Calculations on hole carriers in orthorhombic N3 Sr2 V1 (Cmce, no. 64) with r²SCAN + spin-orbit coupling yield a Seebeck coefficient (1e+18 cm⁻³ doping, 300 K) of 606 μV K⁻¹, a Seebeck coefficient (1e+19 cm⁻³ doping, 300 K) of 408 μV K⁻¹, a Seebeck coefficient (1e+20 cm⁻³ doping, 300 K) of 216 μV K⁻¹ and a Seebeck coefficient (1e+21 cm⁻³ doping, 300 K) of 54 μV K⁻¹. With r²SCAN + spin-orbit coupling, we obtain for hole carriers in γ-Ge3N4 (Fd-3m, no. 227) a Seebeck coefficient (1e+18 cm⁻³ doping, 300 K) of 768 μV K⁻¹, a Seebeck coefficient (1e+19 cm⁻³ doping, 300 K) of 570 μV K⁻¹, a Seebeck coefficient (1e+20 cm⁻³ doping, 300 K) of 372 μV K⁻¹ and a Seebeck coefficient (1e+21 cm⁻³ doping, 300 K) of 183 μV K⁻¹. Calculations on hole carriers in monoclinic RbTaO3 (C2/m, no. 12) with HSE06 + spin-orbit coupling (remark: The holes are so heavy that they may hop rather than move in bands, which the calculation assumes) yield a Seebeck coefficient (1e+18 cm⁻³ doping, 300 K) of 743 μV K⁻¹, a Seebeck coefficient (1e+19 cm⁻³ doping, 300 K) of 545 μV K⁻¹, a Seebeck coefficient (1e+20 cm⁻³ doping, 300 K) of 346 μV K⁻¹ and a Seebeck coefficient (1e+21 cm⁻³ doping, 300 K) of 142 μV K⁻¹. With r²SCAN + spin-orbit coupling, we obtain for holes in AlSiP (R3m) a Seebeck coefficient (1e+18 cm⁻³ doping, 300 K) of 495 μV K⁻¹, a Seebeck coefficient (1e+19 cm⁻³ doping, 300 K) of 303 μV K⁻¹, a Seebeck coefficient (1e+20 cm⁻³ doping, 300 K) of 135 μV K⁻¹ and a Seebeck coefficient (1e+21 cm⁻³ doping, 300 K) of 30 μV K⁻¹. Calculations on electrons in monoclinic Li2SnO3 (C2/c) with HSE06 + spin-orbit coupling yield a Seebeck coefficient (1e+18 cm⁻³ doping, 300 K) of -388 μV K⁻¹, a Seebeck coefficient (1e+19 cm⁻³ doping, 300 K) of -199 μV K⁻¹ and a Seebeck coefficient (1e+20 cm⁻³ doping, 300 K) of -62 μV K⁻¹. With r²SCAN + spin-orbit coupling, we obtain for n-type conduction in trigonal I7 Nb3 Te1 (P3m1, no. 156) (remark: The undoped crystal's own electrons and holes change the coefficient by 10 μV/K or more up to 10¹⁸ per cm³ at 600 K and up to 10¹⁹ at 900 K, and the second set's often at heavier doping and lower temperature too. Those values hang on the gap, and on giving electrons and holes the same relaxation time. r2SCAN usually makes a gap too narrow. HSE06 gives these bands a gap of 1.08 eV) a Seebeck coefficient (1e+18 cm⁻³ doping, 300 K) of -529 μV K⁻¹, a Seebeck coefficient (1e+19 cm⁻³ doping, 300 K) of -334 μV K⁻¹, a Seebeck coefficient (1e+20 cm⁻³ doping, 300 K) of -166 μV K⁻¹ and a Seebeck coefficient (1e+21 cm⁻³ doping, 300 K) of -55 μV K⁻¹. With HSE06 + spin-orbit coupling, we obtain for n-type conduction in monoclinic Ga2 Mg1 O6 Te1 (C2/c, no. 15) a Seebeck coefficient (1e+18 cm⁻³ doping, 300 K) of -533 μV K⁻¹, a Seebeck coefficient (1e+19 cm⁻³ doping, 300 K) of -336 μV K⁻¹, a Seebeck coefficient (1e+20 cm⁻³ doping, 300 K) of -150 μV K⁻¹ and a Seebeck coefficient (1e+21 cm⁻³ doping, 300 K) of -37 μV K⁻¹. Calculations on n-type conduction in monoclinic C10H8AgClN2 (C2/c, no. 15) with HSE06 + spin-orbit coupling (remark: The electrons are so heavy that they may hop rather than move in bands, which the calculation assumes) yield a Seebeck coefficient (1e+18 cm⁻³ doping, 300 K) of -745 μV K⁻¹, a Seebeck coefficient (1e+19 cm⁻³ doping, 300 K) of -547 μV K⁻¹, a Seebeck coefficient (1e+20 cm⁻³ doping, 300 K) of -349 μV K⁻¹ and a Seebeck coefficient (1e+21 cm⁻³ doping, 300 K) of -154 μV K⁻¹. Calculations on hole carriers in orthorhombic As2 Ba2 Cd1 (Cmc2_1, no. 36) with HSE06 + spin-orbit coupling yield a Seebeck coefficient (1e+18 cm⁻³ doping, 300 K) of 403 μV K⁻¹, a Seebeck coefficient (1e+19 cm⁻³ doping, 300 K) of 217 μV K⁻¹, a Seebeck coefficient (1e+20 cm⁻³ doping, 300 K) of 96 μV K⁻¹ and a Seebeck coefficient (1e+21 cm⁻³ doping, 300 K) of 36 μV K⁻¹. With r²SCAN + spin-orbit coupling, we obtain for hole carriers in rhombohedral O2 Rb1 Sc1 (R-3m, no. 166) a Seebeck coefficient (1e+18 cm⁻³ doping, 300 K) of 767 μV K⁻¹, a Seebeck coefficient (1e+19 cm⁻³ doping, 300 K) of 568 μV K⁻¹, a Seebeck coefficient (1e+20 cm⁻³ doping, 300 K) of 372 μV K⁻¹ and a Seebeck coefficient (1e+21 cm⁻³ doping, 300 K) of 188 μV K⁻¹. With HSE06 + spin-orbit coupling, we obtain for hole carriers in orthorhombic Ge1 Hf1 Te4 (Cmc2_1, no. 36) a Seebeck coefficient (1e+18 cm⁻³ doping, 300 K) of 363 μV K⁻¹, a Seebeck coefficient (1e+19 cm⁻³ doping, 300 K) of 180 μV K⁻¹, a Seebeck coefficient (1e+20 cm⁻³ doping, 300 K) of 64 μV K⁻¹ and a Seebeck coefficient (1e+21 cm⁻³ doping, 300 K) of 29 μV K⁻¹. With HSE06 + spin-orbit coupling, we obtain for n-type conduction in rhombohedral Mg1 S1 Se1 Zn1 (R3m, no. 160) a Seebeck coefficient (1e+18 cm⁻³ doping, 300 K) of -277 μV K⁻¹, a Seebeck coefficient (1e+19 cm⁻³ doping, 300 K) of -109 μV K⁻¹ and a Seebeck coefficient (1e+20 cm⁻³ doping, 300 K) of -28 μV K⁻¹. Calculations on n-type conduction in brannerite-type ZnV2O6 (C2/m, no. 12) with HSE06 + spin-orbit coupling yield a Seebeck coefficient (1e+18 cm⁻³ doping, 300 K) of -763 μV K⁻¹, a Seebeck coefficient (1e+19 cm⁻³ doping, 300 K) of -565 μV K⁻¹, a Seebeck coefficient (1e+20 cm⁻³ doping, 300 K) of -368 μV K⁻¹ and a Seebeck coefficient (1e+21 cm⁻³ doping, 300 K) of -179 μV K⁻¹. With r²SCAN + spin-orbit coupling, we obtain for hole carriers in tetragonal Ba2 F1 In1 O3 (P4/nmm, no. 129) a Seebeck coefficient (1e+18 cm⁻³ doping, 300 K) of 558 μV K⁻¹, a Seebeck coefficient (1e+19 cm⁻³ doping, 300 K) of 360 μV K⁻¹, a Seebeck coefficient (1e+20 cm⁻³ doping, 300 K) of 162 μV K⁻¹ and a Seebeck coefficient (1e+21 cm⁻³ doping, 300 K) of 25 μV K⁻¹. With HSE06 + spin-orbit coupling, we obtain for n-type conduction in monoclinic F6 Ge2 Sn1 (C2/c, no. 15) a Seebeck coefficient (1e+18 cm⁻³ doping, 300 K) of -557 μV K⁻¹, a Seebeck coefficient (1e+19 cm⁻³ doping, 300 K) of -360 μV K⁻¹, a Seebeck coefficient (1e+20 cm⁻³ doping, 300 K) of -176 μV K⁻¹ and a Seebeck coefficient (1e+21 cm⁻³ doping, 300 K) of -53 μV K⁻¹. Calculations on hole carriers in cubic As3 Ga4 Sb1 (P-43m, no. 215) with r²SCAN + spin-orbit coupling (remark: The undoped crystal's own electrons and holes change the coefficient by 10 μV/K or more up to 10¹⁸ per cm³ at 600 K and up to 10¹⁹ at 900 K, and the second set's often at heavier doping and lower temperature too. Those values, of which some even have their sign reversed, hang on the gap, and on giving electrons and holes the same relaxation time. r2SCAN usually makes a gap too narrow. HSE06 gives these bands a gap of 0.69 eV) yield a Seebeck coefficient (1e+18 cm⁻³ doping, 300 K) of 415 μV K⁻¹, a Seebeck coefficient (1e+19 cm⁻³ doping, 300 K) of 225 μV K⁻¹, a Seebeck coefficient (1e+20 cm⁻³ doping, 300 K) of 85 μV K⁻¹ and a Seebeck coefficient (1e+21 cm⁻³ doping, 300 K) of 32 μV K⁻¹.